Calculated properties

Crystal  Space group  Theory  Remark  Result
NaSc₆HfTa₂C₆F₆  C2/m  r2SCAN meta-GGA  -  magnetic moment per formula unit 0.00 μB
WTi₂CrN₄ (tungsten titanium chromium nitride)  P3̄m1  revPBE  not the ground state  magnetic moment per formula unit 2.12 μB
potassium hexafluoroiridate(V) (KIrF₆)  R3̄m  PBEsol+SOC  another spin order may be lower  magnetic moment per formula unit 0.97 μB
A-type dicerium trioxide  -  optB88-vdW  -  net magnetic moment per formula unit 2.0 μB
intermetallic FeMnPtAu₅  Pmm2  DFT-LDA  another spin order may be lower  net magnetic moment per formula unit 7.23 μB
anticotunnite dilithium oxide  -  r2SCAN meta-GGA  -  net moment 0.00 μB per formula unit
TaNi3  Pmma  r2SCAN meta-GGA  -  total magnetic moment 0.00 μB per formula unit
intermetallic MoGa₄  Im3̄m  r2SCAN meta-GGA  -  magnetic moment per formula unit 0.00 μB
Li₃B₂N₂  Immm  r2SCAN+rVV10  -  magnetic moment 0.00 μB per formula unit
MgNi(TeO₃)₂  C2/c  r2SCAN+U  -  magnetic moment 0.00 μB/formula unit
1T-vanadium(IV) sulfide  -  optB86b-vdW  -  total magnetic moment 0.56 μB per formula unit
yttrium triiodide (YI₃)  Cmcm  optB86b-vdW  -  total spin moment per formula unit 0.00 μB
Fe2VSn  Fm-3m  r2SCAN meta-GGA  -  total spin moment per formula unit 0.00 μB
Ca₂Fe₃O₈ (calcium iron oxide)  P1̄  r2SCAN+U  -  net moment per formula unit 0.00 μB
Cs₃WF₈ (cesium tungsten fluoride)  I4̄2m  r2SCAN+U  -  net moment 1.00 μB/formula unit
Mg₄InSbTe₄  Imm2  HSE06 hybrid DFT  -  magnetic moment 0.00 μB/formula unit
uranium monoarsenide (UAs)  Pm3̄m  WC  -  magnetic moment 2.61 μB/formula unit
intermetallic Zr₃Tc₂Zn  P3̄m1  DFT (PBE)  -  net moment per formula unit 0.00 μB
H4Si4B2O9  P1  DFT (PBE)  -  magnetic moment per formula unit 0.00 μB
CsCr(AsO₄)₂  C2/m  r2SCAN+U  -  net moment per formula unit 1.00 μB
Ti5Sn5O14  P1  r2SCAN+U+rVV10  -  net magnetic moment 0.00 μB/formula unit
Pu₂C₂I  C2/c  r2SCAN meta-GGA  -  net magnetic moment per formula unit 0.00 μB
intermetallic HfCu  Pm3̄m  DFT (PBE)  -  magnetic moment 0.55 μB per formula unit
Pd5Te7  C2/m  r2SCAN meta-GGA  -  total spin moment per formula unit 0.00 μB
La₅Ge₃C  P6₃/mcm  DFT (PBEsol)  -  magnetic moment 0.00 μB per formula unit
intermetallic ScCoCu  Imma  r2SCAN meta-GGA  -  magnetic moment 0.9 μB/formula unit
Ac3BiFe4O12  Pm  r2SCAN+U  -  net moment 0.00 μB/formula unit
PtFe  C2/m  DFT (PBEsol)  -  net moment 3.19 μB/formula unit
intermetallic Co₃Cu₄  R3m  r2SCAN meta-GGA  another spin order may be lower  total spin moment 5.37 μB/formula unit
CsYRh₂Te₆ (cesium yttrium rhodium telluride)  P3̄1m  r2SCAN+rVV10  -  magnetic moment 0.00 μB per formula unit
Sr3CaCo2O6  Cm  PBE+U  -  magnetic moment 0.00 μB per formula unit
intermetallic FeCo₂Pd  P4mm  LDA (VWN)  another spin order may be lower  total spin moment 6.41 μB/formula unit